compound & symmetry & method & result \\
\hline
Ga$_4$Pd$_6$Sr & #187 & DFT (r2SCAN) & E above hull 0.0 meV per atom; crystal binding energy relative to isolated atoms 4.18 eV/atom; DOS(E$_F$) 0.38 per eV per atom; bare electronic specific heat coefficient γ 9.8 mJ/(mol K²); ρ 9.09 g/cm3 \\
BaO$_6$Ta$_4$ & #123 & DFT (r2SCAN) & E above hull 18 meV per atom; crystal binding energy relative to isolated atoms 7.30 eV/atom; DOS(E$_F$) 0.17 per eV per atom; bare electronic specific heat coefficient γ 4.5 mJ/(mol K²); ρ 11.1 g/cm3; formation energy with SOC -2.666 eV/atom \\
InPd$_6$Pt & #12 & DFT (r2SCAN) & E above hull 8 meV per atom; crystal binding energy relative to isolated atoms 4.35 eV/atom; DOS(E$_F$) 0.98 per eV per atom; bare electronic specific heat coefficient γ 18.40 mJ/(mol K²); ρ 12.74 g/cm3; formation energy with SOC -0.264 eV/atom \\
LaRh2Ga3 & P6/mmm & DFT (r2SCAN) & E above hull 80 meV per atom; crystal binding energy relative to isolated atoms 4.65 eV/atom; DOS(E$_F$) 0.82 per eV per atom; bare electronic specific heat coefficient γ 11.58 mJ/(mol K²); ρ 8.57 g/cm3 \\
Ca4AuBi2 & R-3m & r2SCAN+rVV10 & E above hull 109 meV per atom; crystal binding energy relative to isolated atoms 3.43 eV/atom; DOS(E$_F$) 0.50 per eV per atom; bare electronic specific heat coefficient γ 8.26 mJ/(mol K²); ρ 6.04 g/cm3; formation energy with SOC -0.874 eV/atom \\
MgO$_6$PtSb & #163 & DFT (r2SCAN) & E above hull 85 meV per atom; crystal binding energy relative to isolated atoms 4.44 eV/atom; DOS(E$_F$) 0.31 per eV per atom; bare electronic specific heat coefficient γ 6.48 mJ/(mol K²); ρ 7.12 g/cm3; formation energy with SOC -1.450 eV/atom \\
BiNi$_4$Sb$_3$Sr$_2$ & #115 & DFT (r2SCAN) & E above hull 34 meV per atom; crystal binding energy relative to isolated atoms 3.72 eV/atom; DOS(E$_F$) 0.55 per eV per atom; bare electronic specific heat coefficient γ 13.0 mJ/(mol K²); ρ 7.72 g/cm3; formation energy with SOC -0.493 eV/atom \\
Ca$_2$Ni$_2$P & #15 & DFT (r2SCAN) & E above hull 127 meV per atom; crystal binding energy relative to isolated atoms 3.96 eV/atom; DOS(E$_F$) 0.50 per eV per atom; bare electronic specific heat coefficient γ 5.95 mJ/(mol K²); ρ 4.25 g/cm3 \\